Simulation summary

W3Ge [Pm-3n]; r²SCAN; states at Fermi level with spin-orbit coupling 0.41 per eV per atom
BaGaAsO [P63mc, No. 186], at T = 600 K; r²SCAN; lattice thermal conductivity 3.0 W/(m K); isotopically pure lattice thermal conductivity 3.0 W/(m K); lattice thermal conductivity in 100 nm grains 2.3 W/(m K); lattice thermal diffusivity 1.7 mm²/s; isochoric heat capacity 1.75 MJ/(m³ K); heat capacity weighted anharmonic linewidth percent of frequency 2.8
Ti2Cr3Ge [P63/mmc, No. 194]; r²SCAN; formation energy -0.13 eV per atom
Sr2BeO3 [Cmce, No. 64]; r²SCAN; calculated least direct gap 4.60 eV
MoFe2B4 [Immm, No. 71]; r²SCAN; vibrational free energy (50 K) 82 meV/atom; vibrational free energy (100 K) 81 meV/atom; vibrational free energy (200 K) 75 meV/atom; vibrational free energy (298 K) 64 meV/atom; vibrational free energy (600 K) -5 meV/atom; vibrational free energy (1000 K) -150 meV/atom
SrNiH6 [R-3m], neutral H vacancy, 32-atom cell, from the pure elements; GGA-PBEsol (remark: doubtful); formation energy 0.86 eV
CsKSn2O3 [R-3m, No. 166]; r2SCAN+rVV10; distance to the next valence band 2.10 eV
Rh2Si/Si(111) Schottky junction, with N segregated at the interface; r2SCAN with HSE06 band edges (remark: this method failed its lab check); electron barrier 0.74 eV; hole barrier 0.38 eV
Sr2PdAlO6 [I4/m]; HSE; calculated band gap 0.00 eV
Ti2Ni2GeSi [R3m, No. 160], constrained to the Ti2Pt2GeSi lattice; r²SCAN; lowest optical phonon at the zone centre (negative if imaginary) 79.10 cm⁻¹
ZrNiCuAl [F-43m, No. 216]; HISS; volume 14.4 Å³ per atom
BaEuZnTe3 [Cmcm, No. 63]; r2SCAN+rVV10; quadrupole coupling size (Eu) 20.6 MHz; highest NQR line (Eu) 5.55 MHz; field gradient Vzz (Zn) -3.28 ×10²¹ V/m²; field gradient's asymmetry (Zn) 0.58; quadrupole coupling size (Zn) 9.67 MHz; highest NQR line (Zn) 2.74 MHz
Zr2TiSn [P4/mmm, No. 123]; r²SCAN; states at the Fermi level 0.88 per eV per atom
KPO2NH [R-3, No. 148], at T = 300 K; r²SCAN; cubic forces at classical thermal displacements percent of harmonic 15
CdZnSe2 [I-42d, No. 122], antisite Se on the Cd sublattice; r2SCAN+rVV10 with HSE06 band edges; zero phonon line (electron capture at charge +1) 1.42 eV; relaxation energy (electron capture at charge +1) 0.50 eV; mean phonon energy (electron capture at charge +1) 19 meV; lower bound on the Huang Rhys factor (electron capture at charge +1) 25.9; classical barrier to nonradiative capture (electron capture at charge +1) 0.42 eV; emission peak if radiative (electron capture at charge +1) 0.92 eV
Ni3In2Bi [P6/mmm, No. 191]; r²SCAN; volume 17.7 Å³ per atom
Hf3ZrFe4 [P4/mmm]; r²SCAN; shear modulus 77.1 GPa; Young's modulus 197 GPa; Poisson ratio 0.28; density 11.3 g/cm³; hydrostatic bulk modulus 146 GPa; universal anisotropy index 0.36
Ag2GaAlSe4 [I-4], Ga on Ag's site, site 2a at 0 0 0; r2SCAN+rVV10 with HSE06 band edges (remark: further charges may be stable); zero phonon line (hole capture at charge +1) 1.01 eV; relaxation energy (hole capture at charge +1) 0.49 eV; mean phonon energy (hole capture at charge +1) 20 meV; lower bound on the Huang Rhys factor (hole capture at charge +1) 24.4; classical barrier to nonradiative capture (hole capture at charge +1) 0.14 eV; emission peak if radiative (hole capture at charge +1) 0.52 eV
ZrGe2O6 [C2/c, No. 15]; r²SCAN; elastic constant (C46) -5.4 GPa
Zn4SSeTe2 [C2/m, No. 12]; SevenNet-0 (machine-learned potential); volume 21.1 Å³ per atom
Hf4CB3 [P4/mmm, No. 123]; r²SCAN; phonon-limited resistivity at 300 K 10.1 μΩ cm
NiPtAl [Pnma, No. 62]; r²SCAN; density 11.91 g/cm³; mean distance to the nearest neighbour 2.492 Å; lattice constant a 5.366 Å; lattice constant b 3.808 Å; lattice constant c 7.663 Å; mean distance from Pt to its 13 nearest neighbours 2.708 Å
LaY2N3 [C2/m, No. 12]; r2SCAN+SOC; valence split off energy 0.066 eV; valence spin splitting 0.00 meV; valence spin splitting coefficient α 0.00 eV Å; conduction spin splitting 0.00 meV; conduction spin splitting coefficient α 0.00 eV Å
BaSr2CoO5 [I4/mcm, No. 140]; HSE; calculated band gap 1.82 eV
Sr2LaTaSe6 [R-3, No. 148]; HSE; calculated band gap 1.44 eV
Ba2RhIrZn6 [R-3m, No. 166], 193Ir Mössbauer spectroscopy; r²SCAN; isomer shift against Ir metal (Ir) 0.52 mm/s
nickel germanide (NiGe) [P4/nmm, No. 129]; OFR2; formation energy -0.19 eV per atom
BeCd3Se2Te2 [Cmm2]; r²SCAN; electron effective mass 0.13 electron masses
Sc2SiTe4 [C2/m, No. 12]; r2SCAN+rVV10; calculated band gap 0.27 eV
Ba2HfTe2S2 [I4/mmm, No. 139]; r2SCAN+rVV10 shifted to the HSE06 gap; calculated onset above band gap 0.80 eV; onset of direct absorption at 10 per μm 2.26 eV; direct absorption at 589 nm 8.5 per μm; efficiency of an ideal solar cell 0.5 μm thick by direct absorption 12.3 %
Ba3OS2 [P-3m1, No. 164]; r2SCAN+rVV10; mean phonon frequency (Ba) 89 cm-1; mean phonon frequency (O) 184 cm-1; mean phonon frequency (S) 190 cm-1
Ba3Sc4O9 [R-3m], N on O's site, site 18h at 0.16 0.84 0.78; r2SCAN with HSE06 band edges; transition level above valence band (+2/+1) 1.26 eV; transition level below conduction band (+2/+1) 3.69 eV